Ti2Ni3Pt4 (C2/m, No. 12)
functional: r2SCAN
magnetic moment per formula unit: 1.27 μB